Crystal  Symmetry  Case  Theory  Remark  Result
In2AlN2P  Imm2  (010) surface, 5.0 Å film  PBEsol  -  γ_surf 0.36 J/m2
Sc6RhAl3  P21/m  -  r²SCAN  -  mean Bader basin volume V_Bader of Sc 13.1 Å3; mean Bader basin volume V_Bader of Rh 31.6 Å3; mean Bader basin volume V_Bader of Al 29.2 Å3
PaI2Br2  Pbam  -  r²SCAN+rVV10  -  c-axis electron effective mass 4.3 m0
Na3LaP2  P-3m1  -  r²SCAN  -  energy separation between the two highest valence bands 0.09 eV
alpha-cristobalite SiO2  P41212  -  r²SCAN  -  nearest-neighbour bond length d(Si–O) 1.61 Å
Zn15GeTe16  I-43m  (110) surface  r²SCAN+rVV10  perhaps lowered by a distortion  γ_surf 0.53 J/m2
CsCl-type MnPd  -  -1.2% biaxial strain in the (001) plane  WC  not the ground state  orbital magnetic moment of the most magnetic element 0.016 μ_B; direction-averaged in-plane stress σip (positive for tension) 0.584 GPa
Li6Np2O7  P-1  -  r²SCAN+U  -  calculated smallest direct band-gap energy Eg,dir 2.16 eV; calculated band gap including spin-orbit coupling 1.96 eV
C19H15ClN2O  P-1  -  r²SCAN+rVV10  -  N 2p orbital occupancy per atom 3.2; nitrogen 2p band centre (filled states only, valence band top at zero) -5.39 eV; Cl 3p orbital occupancy per atom 5.1; chlorine 3p band centre (filled states only, valence band top at zero) -4.19 eV
AgGaAl4S8  P-42m  hole transport  HSE06+SOC  -  maximum S²σ/τ at 300 K 17 ×10¹⁰ W/(m K² s); maximum S²σ/τ at 600 K 33 ×10¹⁰ W/(m K² s); maximum S²σ/τ at 900 K 45 ×10¹⁰ W/(m K² s)
Pb2Cd3O7  Cmc21  -  r²SCANh  -  calculated energy band gap 0.77 eV
SnPbO2  Pm  1 + 1 superlattice  r²SCAN+rVV10  -  average nearest-neighbor distance around Sn (CN = 3) 2.134 Å; average nearest-neighbor distance around Pb (CN = 3) 2.308 Å
CsYS2  P63/mmc  -  r²SCAN  -  volume 29.1 Å3/atom
C12H8Cl2MnN4  P21/c  -  r²SCAN+rVV10  -  elastic stiffness constant C11 30.7 GPa; elastic stiffness constant C12 8.6 GPa; elastic stiffness constant C13 7.5 GPa; elastic stiffness constant C22 28.6 GPa; elastic stiffness constant C23 15.3 GPa; elastic stiffness constant C33 27.6 GPa
SrCu3S4  Cmmm  -  TM  doubtful: it includes the strain energy of another functional's geometry  formation energy per atom -0.51 eV/atom
ZnHCl  P21/c  -  r²SCAN+rVV10  -  nearest-neighbour bond length d(Zn–H) 1.65 Å; nearest-neighbour bond length d(Zn–Cl) 2.29 Å